Simulation summary

[r2SCAN+rVV10] ErAgP2Se6 [P-31c, #163]: overall nucleus-to-nucleus thickness of the 2D sheet = 3.57 Å, strain ε of the layer when freed from the bulk = 0.0 %, center-to-center distance between adjacent layers in the bulk = 6.74 Å, shortest interatomic distance between layers = 3.85 Å
[r2SCAN+U+rVV10] Sr2FeO3Br [P4/nmm, #129]: overall nucleus-to-nucleus thickness of the 2D sheet = 12.70 Å, strain ε of the layer when freed from the bulk = -0.3 %, center-to-center distance between adjacent layers in the bulk = 15.15 Å, shortest interatomic distance between layers = 3.78 Å
[r2SCAN+rVV10] Ba2Ni2In [R-3m, #166]: overall nucleus-to-nucleus thickness of the 2D sheet = 4.94 Å, strain ε of the layer when freed from the bulk = 0.7 %, center-to-center distance between adjacent layers in the bulk = 9.25 Å, shortest interatomic distance between layers = 4.13 Å